Calculated properties

Within HSE06 + SOC, the interface of GaN with AlN grown on Al0.625Ga0.375N(10−10) (remark: this method failed a lab check: barrier for holes) is found to have a valence-band edge of GaN above that of AlN of 0.916 eV. When the interface of AlN with GaN (wurtzite) is measured, the valence band offset is 0.6 eV (GaN's edge is the higher, nanostructure, nonpolar, nanorod heterostructure, photoelectron spectroscopy).

the interface of Cd0.5Mg0.5S0.9375Te0.0625 with In0.375Al0.625As0.9375P0.0625 grown on InP(110) was studied in HSE06 + SOC, where its valence-band edge of Cd0.5Mg0.5S0.9375Te0.0625 above that of In0.375Al0.625As0.9375P0.0625 equals -1.210 eV, its calculated bandgap of Cd0.5Mg0.5S0.9375Te0.0625 equals 2.526 eV and its calculated bandgap of In0.375Al0.625As0.9375P0.0625 equals 1.581 eV.